Simulation summary

Compound  Space group  Method  Convex hull distance ΔE$_{hull}$ [meV/atom]  Cohesive energy E$_{c}$ [eV per atom]  ρ [g/cm^3]
NaNbSeS  P63mc  r2SCAN meta-GGA  7  4.55  4.93
triclinic C$_{9}$H$_{21}$P  P$\bar{1}$, no. 2  r²SCAN+rVV10  45  4.11  1.08